Calculated properties

With MACE-MPA-0+D3(BJ) (machine-learned potential), we obtain for InGa7Se6S2 (P3m1, trigonal) a unit cell volume of 393.4 Å³, a number of formula units Z of 1 and a volume per atom of 24.59 Å³. Calculations on MgZn8 (I4/mmm, tetragonal) with DFT (r2SCAN) yield a cell volume of 267.5 Å³ and a number of formula units Z of 2. Calculations on Mg4La2NdAg4 (Immm, orthorhombic) with MACE-MPA-0 (machine-learned potential) yield a volume of the unit cell of 550.7 Å³ and a number of formula units Z of 2. Calculations on ScAl2B6 (P6/mmm) with DFT (r2SCAN) yield a unit-cell volume of 80.55 Å³ and a number of formula units Z of 1. Calculations on ZrPdS4 (P2/m, monoclinic) with DFT-LDA yield a conventional cell volume of 111.3 Å³, a number of atoms in the cell of 6 and a volume per atom of 18.56 Å³. With r2SCAN+D3, we obtain for Gd2TeS2 (P-3m1) a unit cell volume (Z = 1) of 134.0 Å³. With DFT (r2SCAN), we obtain for RbCoUN3 (P2_1/m, monoclinic) a conventional cell volume of 213.5 Å³ and a number of atoms in the cell of 12. Calculations on wurtzite InN (P63mc) with MACE-MPA-0 (machine-learned potential) yield a unit cell volume of 64.68 Å³ and a number of atoms in the cell of 4.